Simulation summary

Formula; Space group; Theory; Result
Ga2YSb; P4/mmm, no. 123; r2SCAN; "unit cell volume (4 atoms) 87.73 Å³; volume per atom 21.93 Å³"
ScMg2AsSe2; P3m1, no. 156; r2SCAN+rVV10; unit cell volume (6 atoms) 123.3 Å³